Formula & Symmetry & System & Functional & Remark & Result \\
\hline
ZrGeSeS3 & Cmc21 & - & r2SCAN+rVV10 & - & ω_max 525 1/cm; maximum ω_LO(Γ) 525 1/cm; phonon band centre 213 1/cm; θ_D (from mean phonon frequency) 408 K; largest gap in the phonon spectrum 157 1/cm; zero-point energy 39.6 meV/atom \\
Ba2PtGaAl2 & P4mm & - & r2SCAN & - & average Bader charge of Ba 1.08 e; average Bader charge of Pt -3.09 e; average Bader charge of Ga -1.74 e; average Bader charge of Al 1.34 e \\
Cd2Zn2Te3Se & C2 & hole carriers & r2SCAN+SOC & - & maximum power factor divided by relaxation time at 300 K 5.6 ×10¹⁰ W/(m K² s); maximum power factor divided by relaxation time at 600 K 17 ×10¹⁰ W/(m K² s); maximum power factor divided by relaxation time at 900 K 32 ×10¹⁰ W/(m K² s) \\
ScRhGa5 & P4/mmm & - & r2SCAN & - & temperature coefficient of resistivity at 300 K 0.36 % per K; resistivity ρ at T = 77 K 2.8 μΩ-cm; resistivity of a 8 nm nanowire along the most favorable of the three axes at 300 K 28 μΩ-cm; current-weighted average electron MFP ⟨ℓ⟩ at 300 K 9.4 nm; τ_Drude (300 K) 11 fs; electronic heat conductivity λ_e at 300 K by the Wiedemann–Franz–Lorenz law 44 W m-1 K-1 \\
CsAg2Cl3 & Immm & - & r2SCAN+rVV10 & - & electron density-of-states effective mass 0.37 m0; effective conduction band density of states (300 K) 5.7e+18 cm⁻³; energy of the next conduction band above the lowest one 2.19 eV; hole mass 1.1 m0; m*_DOS,h 3.4 m0; N_v at 300 K 1.6e+20 cm⁻³ \\
Pm-3m TmTl (111)/P-3m1 SrMg2Sb2 (0001) & - & - & r2SCAN+rVV10 & - & closest atomic contact across the interface 2.94 angstrom; potential step due to the interface dipole -0.25 eV \\
Ti2NbGa4 & I4/mmm & - & r2SCAN & - & ε_2 at 0.5 eV excluding the intraband (Drude) term 53; ε_2 at 0.75 eV excluding the intraband (Drude) term 29; ε_2 at 1 eV excluding the intraband (Drude) term 24; ε_2 at 1.25 eV excluding the intraband (Drude) term 22; ε_2 at 1.5 eV excluding the intraband (Drude) term 21; ε_2 at 2 eV excluding the intraband (Drude) term 19 \\
AlB3As4 & R3m & - & GFN1-xTB (tight binding) & - & V/N 15 Å³ per atom \\
amorphous Ga95In5 oxide & - & - & r2SCAN+rVV10 & a learned potential made the glass & average Born dynamical charge of gallium 2.96 e; average Born dynamical charge of indium 3.24 e; average Born dynamical charge of oxygen -1.98 e \\
AsS2 & P21 & at 300 K & r2SCAN+rVV10 & - & size of cubic forces relative to harmonic forces in per cent for classical thermal motion 16; percentage of the inverse lifetime of heat-carrying phonons due to four-phonon collisions 7; coherences' conductivity κ_C as a percentage of total lattice thermal conductivity 6 \\
Cd2ZnTe2S & Cmc21 & - & r2SCAN+rVV10 & - & lattice thermal conductivity along the a axis at 300 K from the Boltzmann transport equation with r2SCAN 3.19 W m-1 K-1; b-axis κ_l at T = 300 K obtained by solving the BTE with the r²SCAN functional 3.72 W m-1 K-1; c-axis phonon thermal conductivity κ_ph at T = 300 K (Boltzmann transport equation, r²SCAN meta-GGA) 3.80 W m-1 K-1; phonon mean free path at 50% cumulative lattice thermal conductivity at 300 K (BTE, r2SCAN) 113.0 nm; r2SCAN-BTE orientationally averaged lattice thermal conductivity at 300 K in the isotopically pure limit 3.63 W m-1 K-1; Γ_4ph/Γ_total of heat-carrying phonons at 300 K (r2SCAN, BTE) 24.0 % \\
C10H8N2S2 & P21/c & at 4.5 GPa & HSE06+D3 & - & calculated band gap 3.2 eV \\